At the r²SCAN+rVV10 with HSE06 band edges level, S vacancy in rock-salt BaS (Fm-3m) (remark: further charges may be stable) shows a transition level above valence band (+2/+1) of 1.73 eV, a transition level below conduction band (+2/+1) of 1.39 eV, a transition level above valence band (+1/0) of 3.09 eV and a transition level below conduction band (+1/0) of 0.03 eV.
According to r²SCAN, TiNiAu (I4mm) has a net magnetic moment of 0.00 μB/atom.
According to r²SCAN, LaRu3B2 (P6/mmm) has a vibrational free energy (50 K) of 46 meV/atom, a vibrational free energy (100 K) of 43 meV/atom, a vibrational free energy (200 K) of 28 meV/atom, a vibrational free energy (298 K) of 3 meV/atom, a vibrational free energy (600 K) of -111 meV/atom and a vibrational free energy (1000 K) of -321 meV/atom.
According to PBEsol, CaHN (I4mm, no. 107) (on the lattice of SrHN) has a lowest optical phonon at the zone centre (negative if imaginary) of 32.49 cm⁻¹, a mean electronic relative permittivity of 4.794, a long-wavelength refractive index (mean over directions) of 2.190 and a birefringence (extraordinary less ordinary index) of -0.159.
At the MACE-MPA-0 (machine-learned potential) level, Ti5Mo4Ir (P4/mmm, no. 123) shows a lowest optical phonon at the zone centre (negative if imaginary) of 30.66 cm⁻¹.
According to HSE06+D3, Cu3SiSe4 (I-42m, no. 121) has a volume of 19.8 Å³/atom.
At the r²SCAN level, La(BH4)3 (Fm-3c, no. 226) shows a field gradient's asymmetry (H) of 0.18, a quadrupole coupling size (H) of 0.120 MHz and a highest NQR line (H) of 0.095 MHz.
According to r²SCAN, TiV2B6 (P6/mmm, no. 191) has a mean interband ε2 from 800 to 2500 nm of 33.